Compound	Symmetry	Functional	Unit-cell volume (Z = 2) [Å³]	Volume per atom [Å³]
LaCo2Ge2	I4/mmm, no. 139	GGA-PBE	173.0	17.30